formula	space group	theory	result
Hf1 N2 V1	P3m1, no. 156	MACE-MPA-0 (machine-learned potential)	unit cell volume (12 atoms) 123.1 Å³
Mg1 Mn2 O7 Sr3	Pmm2, no. 25	r²SCAN+U	unit cell volume 170.2 Å³; number of atoms in the cell 13; volume per atom 13.09 Å³
As1 Bi1 Ga4 P2	P-42m, no. 111	PBEsol+D3	unit cell volume (Z = 1) 185.9 Å³; volume per atom 23.24 Å³
Mg1 Pb2 Se4 Sn1	P2/m, no. 10	DFT (r2SCAN)	unit cell volume (Z = 1) 214.0 Å³
Al2 Ga1 N3	P3m1, no. 156	DFT-PBEsol	unit cell volume 64.66 Å³; number of formula units Z 1
Fe14 Si1 Zn1	P4/mmm, no. 123	DFT (r2SCAN)	unit cell volume 187.4 Å³; number of formula units Z 1
Mg1 N1 O2 Ta1	Cc, no. 9	r²SCAN+rVV10	unit cell volume (Z = 4) 221.4 Å³
B2 ScRu	Pm-3m	DFT (r2SCAN)	unit cell volume 32.58 Å³; number of formula units Z 1; volume per atom 16.29 Å³
NaBiS2	C2/m	r²SCAN+rVV10	unit cell volume (Z = 6) 555.8 Å³
Li1 O4 V2	Cm, no. 8	DFT (r2SCAN)	unit cell volume 287.3 Å³; number of formula units Z 4
Al2 O6 Sc1 Y1	R32, no. 155	DFT (r2SCAN)	unit cell volume (hexagonal axes, Z = 3) 293.1 Å³
BaCaW2S6	P4/mmm	SevenNet-l3i5 (machine-learned potential)	unit cell volume 221.5 Å³; number of atoms in the cell 10